DFT results

Task: estimate the r²SCAN result for orthorhombic BaPRh (space group Cmce).
Answer: ε″ (interband, 3 eV) 6.0 and ε″ (interband, 5 eV) 5.2

Q: What does r²SCAN give for orthorhombic Cu3GaSr (space group Imma)?
A: The ε″ (interband, 3 eV) is 6.6 and the ε″ (interband, 5 eV) is 4.8.

Task: estimate the r2SCAN+rVV10 result for orthorhombic Br5Li2Pd (space group Cmcm).
Answer: ε″ (interband, 0.5 eV) 0.75, ε″ (interband, 0.75 eV) 1.0, ε″ (interband, 1 eV) 0.93, ε″ (interband, 1.25 eV) 1.4, ε″ (interband, 1.5 eV) 3.4 and ε″ (interband, 2 eV) 6.8

Q: What does r²SCAN give for rhombohedral CN4Ti5 (space group R-3m)?
A: The ε″ (interband, 0.5 eV) is 51, the ε″ (interband, 0.75 eV) is 15, the ε″ (interband, 1 eV) is 6.8, the ε″ (interband, 1.25 eV) is 4.2, the ε″ (interband, 1.5 eV) is 2.5 and the ε″ (interband, 2 eV) is 2.9.

Q: What does r²SCAN give for orthorhombic In4MgSn3 (space group Immm)?
A: The ε″ (interband, 0.5 eV) is 165, the ε″ (interband, 0.75 eV) is 95, the ε″ (interband, 1 eV) is 67, the ε″ (interband, 1.25 eV) is 49, the ε″ (interband, 1.5 eV) is 36 and the ε″ (interband, 2 eV) is 19.

Q: What does r2SCAN+rVV10 give for Y2S (space group P-3m1)?
A: The ε″ (interband, 0.5 eV) is 36, the ε″ (interband, 0.75 eV) is 39, the ε″ (interband, 1 eV) is 39, the ε″ (interband, 1.25 eV) is 27, the ε″ (interband, 1.5 eV) is 17 and the ε″ (interband, 2 eV) is 12.